First-principles data

strained cells' levels (r2SCAN, without spin-orbit coupling) predicts that CsICl2 (space group R-3m) (temperature: 300, bands: hse06, carriers: holes, doping: 19) has a deformation potential E<sub>def</sub> of the valence band of 1.0 eV.
strained cells' levels (r2SCAN, without spin-orbit coupling) predicts that YHSe (space group P-6m2) has a deformation potential E<sub>def</sub> of the valence band of 1.4 eV.